Simulation summary

Task: estimate the r2SCAN+U result for SrCoO(AsO4) (#15).
Answer: rigidity modulus 48 GPa and tensile modulus 125 GPa

Q: What does r²SCAN give for the scandium gold germanide Sc2AuGe2 (#127)?
A: The magnitude of e²qQ/h at the Ge site is 58.4 MHz and the maximum germanium nuclear quadrupole resonance (NQR) frequency is 9.73 MHz.

Q: What does PBEsol + spin-orbit coupling give for TaW (Cmmm)?
A: The resistivity at 300 K with current parallel to a is 7.0 μΩ cm, the ρ (I ∥ b) at 300 K is 6.9 μΩ cm and the ρ_c(300 K) is 6.9 μΩ cm.

Q: What does GGA-PBEsol give for InGaCrAlO6 (#146) (↑↑↓ spin order)?
A: The maximum site-projected spin moment is 2.323 Bohr magnetons and the relative energy (ferromagnetic start = 0) is -2.746 meV per Cr atom.

Q: What does SevenNet-l3i5 (machine-learned potential) give for the strontium indium oxide Sr3InO (#221) (-1% (001) biaxial strain)?
A: The lowest zone-center optical phonon frequency (negative if imaginary) is 68.79 cm⁻¹.

Q: What does r2SCAN+U give for the potassium manganese fluoride K2Mn3F9 (#65)?
A: The rigidity modulus is 32 GPa and the tensile modulus is 84 GPa.

Q: What does r2SCAN shifted to the HSE06 gap give for the barium strontium beryllium oxide Ba3SrBe2O6 (#164)?
A: The n_∞ is 1.83, the optical permittivity ε_opt is 3.33, the n(589 nm) is 1.86, the long-wavelength refractive-index anisotropy is 0.047, the Δn(589 nm) is 0.054 and the Abbe number V_d is 33.

Task: estimate the r²SCAN result for Y4Rh3Cu intermetallic (#123) (remark: metallic, and in good metals electrons carry most of the heat).
Answer: K/G 3.11, speed of longitudinal sound waves 4.45 km s⁻¹, speed of sound (transverse waves) 2.11 km s⁻¹, average acoustic velocity 2.37 km s⁻¹, Θ_D 260 K and minimum phonon thermal conductivity 0.65 W/(m·K)

Task: estimate the GGA-PBEsol result for FePt5 intermetallic (#65) (ferromagnetic configuration).
Answer: average volume per atom 14.6 Å³/atom

Task: estimate the r²SCAN result for CaRuPF (#129).
Answer: unscreened plasma energy of the conduction electrons 2.75 eV, smallest eigenvalue of the unscreened plasma frequency tensor 0.19 eV, position of the lowest plasmon resonance 4.56 eV, width of the transparent region above the plasmon frequency 0.00 eV, solar absorptance of an opaque sample 63 % and luminous transmittance of a 10 nm thick film 30 %

Task: estimate the DFT-LDA result for the zinc rhodium fluoride ZnRhF6 (#143).
Answer: net magnetic moment μ 0.12 μ_B/atom

Task: estimate the r²SCAN result for HfCrAl5 intermetallic (#123).
Answer: formation energy from the elements -0.22 eV/atom